Simulation summary

We ran r2SCAN, against HSE06's band edges on Li on the Mg site in Li2MgO2 (P-3m1) and found that its defect's donor level, below the conduction-band bottom is 6.82 eV, its defect's acceptor level, above the valence-band top is 1.39 eV and its defect's deepest level, from the nearer band edge is 1.39 eV.
We ran r2SCAN+rVV10, against HSE06's band edges on an I monovacancy in Li3LuI6 (C2/m) and found that its defect's donor level, below the conduction-band bottom is 0.84 eV, its defect's acceptor level, above the valence-band top is 3.76 eV and its defect's deepest level, from the nearer band edge is 0.84 eV.
When P incorporated on the S sublattice in ZnBeS2 (P3m1) is calculated with r2SCAN, against HSE06's band edges, the defect's donor level, below the conduction-band bottom is 4.14 eV, the defect's acceptor level, above the valence-band top is 0.79 eV and the defect's deepest level, from the nearer band edge is 0.79 eV.
When interstitial H in As2TeSe2 (P21/c) is calculated with r2SCAN+rVV10, against HSE06's band edges, the defect's donor level, below the conduction-band bottom is 0.75 eV, the interstitial hydrogen's acceptor level above the valence-band top is 0.89 eV and the defect's deepest level, from the nearer band edge is 0.75 eV.
We ran r2SCAN+rVV10, against HSE06's band edges on a H interstitial defect in RbIF4 (I4/mcm) and found that its defect's donor level, below the conduction-band bottom is 2.37 eV, its interstitial hydrogen's acceptor level above the valence-band top is 3.60 eV and its defect's deepest level, from the nearer band edge is 2.17 eV.
We ran r2SCAN+rVV10, against HSE06's band edges on a H interstitial defect in NaLaSiSe4 (Ama2) and found that its defect's donor level, below the conduction-band bottom is 1.27 eV, its defect's acceptor level, above the valence-band top is 1.52 eV and its defect's deepest level, from the nearer band edge is 1.27 eV.